Simulation summary

## K4 Pu3 S8 Th1 in R-3m
r2SCAN+rVV10 results
principal component of the electric field gradient at the thorium site: 13.7 ×10²¹ V/m²
asymmetry parameter of the electric field gradient at Th: 0.00
Th quadrupolar coupling magnitude: 1027 MHz
highest NQR transition frequency for Th: 308 MHz

## Na2LiCoF6 in I4/m
r2SCAN+U results
principal component of the electric field gradient at the sodium site: -0.89 ×10²¹ V/m²
asymmetry parameter of the electric field gradient at Na: 0.00
Na quadrupolar coupling magnitude: 2.24 MHz
highest NQR transition frequency for Na: 1.12 MHz
principal component of the electric field gradient at the lithium site: 0.023 ×10²¹ V/m²
asymmetry parameter of the electric field gradient at Li: 0.01

## V2Rh9Zn in P4/mmm
r2SCAN results
principal component of the electric field gradient at the vanadium site: 0.29 ×10²¹ V/m²
asymmetry parameter of the electric field gradient at V: 0.00
V quadrupolar coupling magnitude: 0.362 MHz
highest NQR transition frequency for V: 0.078 MHz
principal component of the electric field gradient at the zinc site: 1.41 ×10²¹ V/m²
asymmetry parameter of the electric field gradient at Zn: 0.00

## Mg1 O1 Sc1 Y2 in P4/mmm
r2SCAN results
principal component of the electric field gradient at the yttrium site: -0.38 ×10²¹ V/m²
asymmetry parameter of the electric field gradient at Y: 0.89
principal component of the electric field gradient at the scandium site: -3.35 ×10²¹ V/m²
asymmetry parameter of the electric field gradient at Sc: 0.00
Sc quadrupolar coupling magnitude: 17.8 MHz
highest NQR transition frequency for Sc: 3.82 MHz

## Cd1 F5 K2 Rb1 in Immm
r2SCAN results
principal component of the electric field gradient at the rubidium site: 3.62 ×10²¹ V/m²
asymmetry parameter of the electric field gradient at Rb: 0.56
Rb quadrupolar coupling magnitude: 11.7 MHz
highest NQR transition frequency for Rb: 6.14 MHz
principal component of the electric field gradient at the potassium site: -2.15 ×10²¹ V/m²
asymmetry parameter of the electric field gradient at K: 0.43

## Ba2AuTe2F2 in P-4m2
r2SCAN+rVV10 results
principal component of the electric field gradient at the barium site: 5.88 ×10²¹ V/m²
asymmetry parameter of the electric field gradient at Ba: 0.37
Ba quadrupolar coupling magnitude: 33.5 MHz
highest NQR transition frequency for Ba: 17.1 MHz
principal component of the electric field gradient at the tellurium site: -33.1 ×10²¹ V/m²
asymmetry parameter of the electric field gradient at Te: 0.55

## Na1 O6 Ru1 Y2 in P2_1/c
r2SCAN results
principal component of the electric field gradient at the sodium site: -0.68 ×10²¹ V/m²
asymmetry parameter of the electric field gradient at Na: 0.70
Na quadrupolar coupling magnitude: 1.72 MHz
highest NQR transition frequency for Na: 0.927 MHz
principal component of the electric field gradient at the yttrium site: -9.91 ×10²¹ V/m²
asymmetry parameter of the electric field gradient at Y: 0.92

## Cl8 H2 Ir1 Tl1 in P-1
r2SCAN+rVV10 results
principal component of the electric field gradient at the thallium site: -17.7 ×10²¹ V/m²
principal component of the electric field gradient at the hydrogen site: 0.62 ×10²¹ V/m²
asymmetry parameter of the electric field gradient at H: 0.26
H quadrupolar coupling magnitude: 0.043 MHz
highest NQR transition frequency for H: 0.035 MHz

## Ca1 Eu1 Rh2 Sn4 in Amm2
r2SCAN results
principal component of the electric field gradient at the calcium site: -2.31 ×10²¹ V/m²
asymmetry parameter of the electric field gradient at Ca: 0.72
Ca quadrupolar coupling magnitude: 2.28 MHz
highest NQR transition frequency for Ca: 0.461 MHz
principal component of the electric field gradient at the europium site: -10.9 ×10²¹ V/m²
asymmetry parameter of the electric field gradient at Eu: 0.88

## O14 P2 Pb3 W1 Zn3 in P321
r2SCAN results
principal component of the electric field gradient at the lead site: -28.3 ×10²¹ V/m²
asymmetry parameter of the electric field gradient at Pb: 0.59
principal component of the electric field gradient at the zinc site: -5.03 ×10²¹ V/m²
asymmetry parameter of the electric field gradient at Zn: 0.66
Zn quadrupolar coupling magnitude: 14.8 MHz
highest NQR transition frequency for Zn: 4.15 MHz

## Cu2 Mg1 in Fd-3m
r2SCAN results
principal component of the electric field gradient at the magnesium site: 0.00 ×10²¹ V/m²
principal component of the electric field gradient at the copper site: -6.16 ×10²¹ V/m²
asymmetry parameter of the electric field gradient at Cu: 0.00
Cu quadrupolar coupling magnitude: 32.8 MHz
highest NQR transition frequency for Cu: 16.4 MHz

## SrRh2As2 in I4/mmm
r2SCAN results
principal component of the electric field gradient at the strontium site: -2.17 ×10²¹ V/m²
asymmetry parameter of the electric field gradient at Sr: 0.00
Sr quadrupolar coupling magnitude: 16.0 MHz
highest NQR transition frequency for Sr: 2.67 MHz
principal component of the electric field gradient at the rhodium site: 0.67 ×10²¹ V/m²
asymmetry parameter of the electric field gradient at Rh: 0.00

## SrGdCuSe3 in Pnma
r2SCAN+rVV10 results
principal component of the electric field gradient at the strontium site: -1.94 ×10²¹ V/m²
asymmetry parameter of the electric field gradient at Sr: 0.56
Sr quadrupolar coupling magnitude: 14.3 MHz
highest NQR transition frequency for Sr: 2.32 MHz
principal component of the electric field gradient at the gadolinium site: -1.32 ×10²¹ V/m²
asymmetry parameter of the electric field gradient at Gd: 0.46

## Ba2 Ga2 Mg1 in C2/m
r2SCAN results
principal component of the electric field gradient at the magnesium site: 0.61 ×10²¹ V/m²
asymmetry parameter of the electric field gradient at Mg: 0.14
Mg quadrupolar coupling magnitude: 2.94 MHz
highest NQR transition frequency for Mg: 0.877 MHz

## Rb3 S8 U3 Zr1 in R-3m
r2SCAN+rVV10 results
principal component of the electric field gradient at the rubidium site: -6.55 ×10²¹ V/m²
asymmetry parameter of the electric field gradient at Rb: 0.26
Rb quadrupolar coupling magnitude: 21.2 MHz
highest NQR transition frequency for Rb: 10.7 MHz
principal component of the electric field gradient at the zirconium site: -0.02 ×10²¹ V/m²

## Ge3 Ni2 Sc1 in I4/mmm
r2SCAN results
principal component of the electric field gradient at the scandium site: 0.31 ×10²¹ V/m²
asymmetry parameter of the electric field gradient at Sc: 0.00
Sc quadrupolar coupling magnitude: 1.63 MHz
highest NQR transition frequency for Sc: 0.349 MHz

## Cl4 La1 Li1 in I4_1/a
r2SCAN+rVV10 results
principal component of the electric field gradient at the lithium site: 0.068 ×10²¹ V/m²
asymmetry parameter of the electric field gradient at Li: 0.00
Li quadrupolar coupling magnitude: 0.066 MHz
highest NQR transition frequency for Li: 0.033 MHz
principal component of the electric field gradient at the lanthanum site: -2.46 ×10²¹ V/m²
asymmetry parameter of the electric field gradient at La: 0.00

## Hf3 Mg1 N8 Zr4 in R-3m
r2SCAN results
principal component of the electric field gradient at the magnesium site: 0.05 ×10²¹ V/m²
asymmetry parameter of the electric field gradient at Mg: 0.00
Mg quadrupolar coupling magnitude: 0.247 MHz
highest NQR transition frequency for Mg: 0.074 MHz
principal component of the electric field gradient at the hafnium site: 2.34 ×10²¹ V/m²
asymmetry parameter of the electric field gradient at Hf: 0.93

## Ag1 As4 Ir3 La2 in P-4m2
r2SCAN results
principal component of the electric field gradient at the lanthanum site: 2.79 ×10²¹ V/m²
asymmetry parameter of the electric field gradient at La: 0.16
La quadrupolar coupling magnitude: 13.9 MHz
highest NQR transition frequency for La: 2.97 MHz
principal component of the electric field gradient at the silver site: 1.55 ×10²¹ V/m²
asymmetry parameter of the electric field gradient at Ag: 0.00

## TlBaVO4 in Pnma
r2SCAN results
principal component of the electric field gradient at the vanadium site: -1.78 ×10²¹ V/m²
asymmetry parameter of the electric field gradient at V: 0.55
V quadrupolar coupling magnitude: 2.23 MHz
highest NQR transition frequency for V: 0.463 MHz

## C3H6ClNO in P2_1/c
r2SCAN+rVV10 results
principal component of the electric field gradient at the oxygen site: -12.7 ×10²¹ V/m²
asymmetry parameter of the electric field gradient at O: 0.63
O quadrupolar coupling magnitude: 7.89 MHz
highest NQR transition frequency for O: 2.22 MHz
principal component of the electric field gradient at the nitrogen site: -5.14 ×10²¹ V/m²
asymmetry parameter of the electric field gradient at N: 0.42

## La3 P1 S2 in Immm
r2SCAN+rVV10 results
principal component of the electric field gradient at the phosphorus site: 0.61 ×10²¹ V/m²
asymmetry parameter of the electric field gradient at P: 0.84
principal component of the electric field gradient at the sulfur site: 0.27 ×10²¹ V/m²
asymmetry parameter of the electric field gradient at S: 0.79
S quadrupolar coupling magnitude: 0.451 MHz
highest NQR transition frequency for S: 0.248 MHz

## Br3 Cd1 F1 Tl2 in Immm
r2SCAN+rVV10 results
principal component of the electric field gradient at the thallium site: -3.12 ×10²¹ V/m²
asymmetry parameter of the electric field gradient at Tl: 0.08
principal component of the electric field gradient at the cadmium site: -8.93 ×10²¹ V/m²
asymmetry parameter of the electric field gradient at Cd: 0.09
principal component of the electric field gradient at the fluorine site: 11.1 ×10²¹ V/m²
asymmetry parameter of the electric field gradient at F: 0.04

## AgH3C5O3S in P-1
r2SCAN results
principal component of the electric field gradient at the silver site: 5.84 ×10²¹ V/m²
asymmetry parameter of the electric field gradient at Ag: 0.50
principal component of the electric field gradient at the sulfur site: -0.80 ×10²¹ V/m²
asymmetry parameter of the electric field gradient at S: 0.62
S quadrupolar coupling magnitude: 1.35 MHz
highest NQR transition frequency for S: 0.714 MHz